According to HSE06, La2SiO5 (P21/c) has a unit cell volume of 470.4 Å³ and a number of formula units Z of 4.

According to PBEsol, orthorhombic Be<sub>2</sub>GeSiAs<sub>4</sub> (Ama2) has a unit cell volume of 617.2 Å³ and a number of formula units Z of 4.